{"formula": "columbite cobalt niobate", "xc": "r2SCAN+D3", "magnetic moment [μB/formula unit]": 3.00}
{"formula": "BaAs", "sg": "Pnma, no. 62", "xc": "PBE", "magnetic moment [μB/formula unit]": 0.00}
{"formula": "Ti2YCeLa2O10", "sg": "Pm, no. 6", "xc": "r2SCAN", "remark": "the magnetic order is undecided", "magnetic moment [μB/formula unit]": 1.00}
{"formula": "Na2Ge2Si2O7", "sg": "P-3, no. 147", "xc": "r2SCAN+rVV10", "magnetic moment [μB/formula unit]": 0.00}
{"formula": "NiMn3", "sg": "P6_3/mmc, no. 194", "xc": "r2SCAN", "magnetic moment [μB/formula unit]": 3.55}
{"formula": "CsSrBr3", "sg": "Cmcm", "xc": "r2SCAN+rVV10", "magnetic moment [μB/formula unit]": 0.00}
{"formula": "AcSiSe3", "sg": "P2_1/c, no. 14", "xc": "r2SCAN+D4", "magnetic moment [μB/formula unit]": 0.00}
{"formula": "TcSr2O4", "sg": "I4/mmm, no. 139", "xc": "r2SCAN+rVV10", "magnetic moment [μB/formula unit]": 0.00}
{"formula": "Ni5PtMn2", "sg": "P4/mmm, no. 123", "xc": "PBEsol", "remark": "another spin order may be lower", "magnetic moment [μB/formula unit]": 9.46}
{"formula": "lacunar spinel Nb4GaS8", "xc": "HSE06+D3", "magnetic moment [μB/formula unit]": 0.00}
{"formula": "sodium manganese dioxide", "sg": "P-1, no. 2", "xc": "LDA", "magnetic moment [μB/formula unit]": 0.00}
{"formula": "Hg3As4O12Cl2", "sg": "R-3, no. 148", "xc": "r2SCAN+rVV10", "magnetic moment [μB/formula unit]": 0.00}